C₈H₆N₂O₂Te₄ (P-1, #2), at 4 GPa | HSE06+D3(BJ) (remark: doubtful: the cell isn't fully relaxed) | volume: 11.7 Å³ per atom